Simulation summary

Crystal & Space group & Method & Remark & Result \\
\hline
Pb2HfTiO6 & P4mm & MACE-MPA-0 (machine-learned potential) & - & cell volume 139.7 Å³; number of formula units Z 1 \\
Nb$_2$O$_5$ & Pbam, #55 & DFT-LDA & - & cell volume (Z = 2) 226.7 Å³ \\
LiSbSeS & Pnma, #62 & r2SCAN+rVV10 & - & cell volume (Z = 4) 376.5 Å³ \\
antiperovskite Sc3AlC & Pm-3m & DFT (PBE) & - & cell volume 91.87 Å³; number of formula units Z 1 \\
KTh$_2$Te$_6$ & I4/mmm, #139 & vdW-DF-cx & - & cell volume (18 atoms) 589.9 Å³ \\
Nd3Mg4Ge & I4/mcm & r2SCAN meta-GGA & - & cell volume (32 atoms) 880.6 Å³; volume per atom 27.52 Å³ \\
InGaSb$_2$ & R3m, #160 & r2SCAN meta-GGA & - & cell volume (hexagonal axes, 24 atoms) 768.8 Å³ \\
CsMoH$_3$ & Pm$\bar{3}$m, #221 & DFT (PBEsol) & doubtful & cell volume (5 atoms) 69.17 Å³ \\
FeB$_2$ & Pmmn, #59 & r2SCAN meta-GGA & - & cell volume 45.54 Å³; number of formula units Z 2 \\
Bi$_3$Sb$_2$S & C2/m, #12 & r2SCAN meta-GGA & - & cell volume (Z = 2) 359.0 Å³ \\
Au4Zn4Ge & I4/mmm & MACE-MPA-0 (machine-learned potential) & - & cell volume (18 atoms) 300.6 Å³ \\
Hf$_2$TiRu & P4/mmm, #123 & MACE-MPA-0 (machine-learned potential) & - & cell volume 73.49 Å³; number of atoms in the cell 4 \\
wolframite-type GaTaO$_4$ & - & HSE06 hybrid DFT & - & cell volume 127.1 Å³; number of formula units Z 2; volume per atom 10.59 Å³ \\
RaLa$_3$Ga$_4$ & Pmmn, #59 & r2SCAN+rVV10 & - & cell volume 484.8 Å³; number of atoms in the cell 16; volume per atom 30.30 Å³ \\
CrFe5Pt & R3m & SevenNet-l3i5 (machine-learned potential) & - & cell volume (hexagonal axes, Z = 3) 256.3 Å³ \\
GaP & - & PET-OMAD-S (machine-learned potential) & - & cell volume (Z = 4) 160.8 Å³ \\